DFT results

K2ScNpS4 (space group P2/m, no. 10), Mössbauer hyperfine parameters of 237Np by r2SCAN+rVV10 -> isomer shift against NpAl2 (Np) 18 mm/s